{"compound": "Ni7CrO16", "space_group": "#164", "method": "r2SCAN+U+rVV10", "density [g/cm³]": 5.11, "energy above competing phases [meV/atom]": 203}
{"compound": "YAg2O4", "space_group": "#15", "method": "DFT-r2SCAN", "electron density of states mass [m_e]": 3.2, "effective density of conduction states at 300 K [per cm³]": 1.4e+20, "distance to the next conduction band of its spin [eV]": 0.00, "hole mass [m_e]": 8.0, "hole density of states mass [m_e]": 13, "effective density of valence states at 300 K [per cm³]": 1.2e+21}